I4<sub>1</sub>/amd ZrSiO<sub>4</sub>(110) on top of P6<sub>3</sub>/mmc LiO(10-12) by r2SCAN+rVV10 -> work of separation 1.70 J/m², shortest distance across 1.77 Å, interface dipole 1.50 eV
Pnma GeSe(100) on top of P2<sub>1</sub>/c La<sub>2</sub>SiO<sub>5</sub>(100) by r2SCAN+rVV10 -> work of separation 0.65 J/m², shortest distance across 1.92 Å, interface dipole 1.71 eV
Cmcm NiB(111) on F-43m ZnS(110) by r2SCAN+rVV10 (remark: this method failed a lab check: work of separation) -> work of separation 0.84 J/m²
Al(001)/B-terminated MgB<sub>2</sub>(0001) by r2SCAN+rVV10 -> work of separation 3.99 J/m², work of adhesion (at most twice the metal's surface energy) 2.39 J/m², contact angle 0 degrees, spacing 1.63 Å
Fd-3m Ge(100) on top of Fm-3m Li<sub>3</sub>Sb(100), coincidence cell 3 by r2SCAN+rVV10 -> work of separation 1.29 J/m², shortest distance across 2.59 Å, interface dipole 2.07 eV
P63/mmc NiAs(10-11) on R-3m SrNiF6(11-20) by r2SCAN+rVV10 (remark: this method failed a lab check: work of separation) -> work of separation 1.54 J/m²
P6<sub>3</sub>/mmc C(0001) on top of R3m MoS<sub>2</sub>(0001) by r2SCAN+rVV10 (remark: this method failed a lab check: work of separation) -> work of separation 0.374 J/m²
P42/n Ag4SiO4(111) on Pca21 HfO2(110) by r2SCAN+rVV10 -> work of separation 1.64 J/m², shortest distance across 2.09 Å, interface dipole 0.536 eV
Cmcm NbB(010) on top of I4/mmm Ba<sub>2</sub>ZrS<sub>4</sub>(001) by r2SCAN+rVV10 (remark: this method failed a lab check: work of separation) -> work of separation 1.51 J/m²
Fm-3m BaF<sub>2</sub>(110) on top of I4<sub>1</sub>/amd ZrSiO<sub>4</sub>(100) by r2SCAN+rVV10 -> work of separation 0.968 J/m², shortest distance across 2.09 Å, interface dipole -2.34 eV
P6<sub>3</sub>/mmc Re(0001) on top of P-6m2 NbN(10-10), coincidence cell 2 by r2SCAN+rVV10 -> work of separation 3.68 J/m², shortest distance across 2.03 Å, contact potential -0.778 eV
Fm-3m SrO(100) on top of Pbca HfO<sub>2</sub>(010) by r2SCAN+rVV10 -> work of separation 1.61 J/m², shortest distance across 2.11 Å, interface dipole -4.05 eV